DFT results

Task: estimate the r2SCAN+rVV10 and r2SCAN result for Au3Sm3Sb4 [I-43d].
Answer: highest electromechanical coupling k² in the thickness-shear mode 3.8 %, maximum e31,f 0.76 C m⁻² and highest figure of merit for piezoelectric energy harvesting 2.2 GPa

Task: estimate the DFT (r2SCAN) result for CuScS2 [P3m1].
Answer: highest electromechanical coupling k² in the thickness-shear mode 1.9 %, maximum e31,f 0.46 C m⁻² and highest figure of merit for piezoelectric energy harvesting 1.2 GPa

Task: estimate the r2SCAN+U and HSE06 result for SnMnGeO6 [P42nm].
Answer: highest electromechanical coupling k² in the thickness-shear mode 0.1 %, maximum e31,f 0.11 C m⁻² and highest figure of merit for piezoelectric energy harvesting 0.09 GPa

Task: estimate the DFT (r2SCAN) result for SrMg3C4O12 [R32].
Answer: highest electromechanical coupling k² in the thickness-shear mode 7.3 %, maximum e31,f 0.79 C m⁻² and highest figure of merit for piezoelectric energy harvesting 9.0 GPa

Task: estimate the r2SCAN and PBEsol+U result for Cr3Al2CuSe8 [R3m].
Answer: highest electromechanical coupling k² in the thickness-shear mode 0.1 %, maximum e31,f 0.11 C m⁻² and highest figure of merit for piezoelectric energy harvesting 0.09 GPa

Task: estimate the r2SCAN+rVV10 and r2SCAN result for Al2Mg3Se6 [R3].
Answer: highest electromechanical coupling k² in the thickness-shear mode 2.9 %, maximum e31,f 0.26 C m⁻² and highest figure of merit for piezoelectric energy harvesting 1.1 GPa

Q: What does DFT (r2SCAN) give for TaLu3O7 [C2221]?
A: The highest electromechanical coupling k² in the thickness-shear mode is 0.3 %, the maximum e31,f is 0.37 C m⁻² and the highest figure of merit for piezoelectric energy harvesting is 0.7 GPa.

Q: What does DFT (r2SCAN) give for Pb3GeO5 [P21]?
A: The highest electromechanical coupling k² in the thickness-shear mode is 1.3 %, the maximum e31,f is 0.19 C m⁻² and the highest figure of merit for piezoelectric energy harvesting is 0.31 GPa.

Task: estimate the DFT (r2SCAN) result for CuAlTeSe [Cc].
Answer: highest electromechanical coupling k² in the thickness-shear mode 0.0 %, maximum e31,f 0.05 C m⁻² and highest figure of merit for piezoelectric energy harvesting 0 GPa